[r2SCAN] LaYPd2 (P2_1/m, No. 11): interband ε2 (0.5 eV) = 49, interband ε2 (0.75 eV) = 37, interband ε2 (1 eV) = 25, interband ε2 (1.25 eV) = 16, interband ε2 (1.5 eV) = 16, interband ε2 (2 eV) = 16
[r2SCAN] Sc2NiP (Amm2, No. 38): interband ε2 (0.5 eV) = 26, interband ε2 (0.75 eV) = 20, interband ε2 (1 eV) = 26, interband ε2 (1.25 eV) = 17, interband ε2 (1.5 eV) = 21, interband ε2 (2 eV) = 19
[r2SCAN+rVV10] Ba3InO (Pm-3m): interband ε2 (0.5 eV) = 24, interband ε2 (0.75 eV) = 10, interband ε2 (1 eV) = 8.6, interband ε2 (1.25 eV) = 8.2, interband ε2 (1.5 eV) = 9.3, interband ε2 (2 eV) = 8.9
[r2SCAN] Sc2PdGa2 (P4/mbm): interband ε2 (3 eV) = 11, interband ε2 (5 eV) = 7.6
[r2SCAN] Sr2YAu2 (P4/mbm, No. 127): interband ε2 (3 eV) = 3.2, interband ε2 (5 eV) = 5.7
[r2SCAN] Ca4Y3S8 (C2/m, No. 12): interband ε2 (0.5 eV) = 0.04, interband ε2 (0.75 eV) = 0.02, interband ε2 (1 eV) = 0.01, interband ε2 (1.25 eV) = 0.12, interband ε2 (1.5 eV) = 0.19, interband ε2 (2 eV) = 0.15
[r2SCAN] ZrNbAl2 (Pnma): interband ε2 (0.5 eV) = 60, interband ε2 (0.75 eV) = 45, interband ε2 (1 eV) = 33, interband ε2 (1.25 eV) = 30, interband ε2 (1.5 eV) = 28, interband ε2 (2 eV) = 20
[r2SCAN] TaNb6Mo5 (Cmmm, No. 65): interband ε2 (0.5 eV) = 111, interband ε2 (0.75 eV) = 46, interband ε2 (1 eV) = 28, interband ε2 (1.25 eV) = 25, interband ε2 (1.5 eV) = 25, interband ε2 (2 eV) = 21
[r2SCAN] Mg4Rh2CuAu (R-3m, No. 166): interband ε2 (3 eV) = 9.6, interband ε2 (5 eV) = 3.7
[r2SCAN] Nb3AuGa2 (Cmmm, No. 65): interband ε2 (0.5 eV) = 52, interband ε2 (0.75 eV) = 40, interband ε2 (1 eV) = 30, interband ε2 (1.25 eV) = 24, interband ε2 (1.5 eV) = 23, interband ε2 (2 eV) = 20
[r2SCAN] Ba2ZnIn3Ga4 (P-4m2): interband ε2 (3 eV) = 16, interband ε2 (5 eV) = 4.7
[r2SCAN+rVV10] NbPt2Se3 (P2_1/m, No. 11): interband ε2 (0.5 eV) = 15, interband ε2 (0.75 eV) = 16, interband ε2 (1 eV) = 18, interband ε2 (1.25 eV) = 14, interband ε2 (1.5 eV) = 11, interband ε2 (2 eV) = 12